Rh2CuGa (space group Fm-3m, #225) / DFT-r2SCAN / ωp 6.01 eV / RMS Fermi velocity 4.84 ×10⁵ m/s / bulk resistivity × electron mean free path 7.28 ×10⁻¹⁶ Ω m²
NiZnP (space group F-43m, #216) / DFT-r2SCAN / ωp 6.52 eV / RMS Fermi velocity 7.22 ×10⁵ m/s / bulk resistivity × electron mean free path 8.53 ×10⁻¹⁶ Ω m²